Calculated properties

Within DFT (r2SCAN), SnGe2SiO8 [Immm] is found to have a volume of 9.7 Å³ per atom. Cr4GaSe8 [F-43m, cubic] (at a temperature of 600 K) was studied in DFT (r2SCAN), where its median free path (heat carriers) equals 33 nm, its median speed (heat carriers) equals 2.1 km/s and its median lifetime (heat carriers) equals 15 ps. SnPb3O6 [R-3, rhombohedral] (under 1.5 GPa) was studied in DFT (PBEsol), where its lowest optical phonon at the zone centre (negative if imaginary) equals 66.17 cm⁻¹. GeF4 (tetrafluorogermane) [C2/c, monoclinic] was studied in evGW0@PBEsol, where its calculated smallest direct gap equals 11.15 eV.